Calculated properties

iron nitride (Fe6N) (space group P-31m, #162); GGA-PBEsol; unit cell volume (Z = 1): 71.08 Å³
PtTiNb2S8 (space group P3m1); GFN1-xTB (tight binding) (remark: doubtful: it relaxed to a cell whose proportions differ from the given one's by over 8%); unit cell volume: 194.1 Å³; number of formula units Z: 1; volume per atom: 16.17 Å³
RbGaHf2O6 (space group P4/mmm); MACE-MPA-0+D3(BJ) (machine-learned potential); unit cell volume (10 atoms): 146.2 Å³; volume per atom: 14.62 Å³
chalcopyrite BeSiAs2; rMS-RPBEl; unit cell volume: 309.2 Å³; number of atoms in the cell: 16
gallium aluminum arsenide (Ga2AlAs3) (space group I-4m2, #119); GGA-PBE; unit cell volume: 286.3 Å³; number of formula units Z: 2
ThSn intermetallic (space group Fm-3m, #225); r²SCAN+rVV10; unit cell volume (Z = 4): 261.6 Å³
orthorhombic perovskite YInO3; MACE-MPA-0 (machine-learned potential); unit cell volume: 268.2 Å³; number of atoms in the cell: 20; volume per atom: 13.41 Å³
niobium molybdenum germanide (Nb4Mo3Ge) (space group Im-3m, #229); r²SCAN; unit cell volume (16 atoms): 267.0 Å³
strontium nickel oxide (Sr4Ni3O9) (space group P321, #150); r²SCAN+U; unit cell volume (48 atoms): 601.4 Å³; volume per atom: 12.53 Å³
tin magnesium sulfide (SnMg2S3) (space group P3m1, #156); HSE; unit cell volume (Z = 1): 154.8 Å³
orthorhombic tridymite (SiO2) (space group C2221, #20); DFT-LDA; unit cell volume: 311.2 Å³; number of atoms in the cell: 24; volume per atom: 12.97 Å³
Ba7Pt2Bi2 intermetallic (space group Imm2, #44); r²SCAN+rVV10; unit cell volume (Z = 2): 882.2 Å³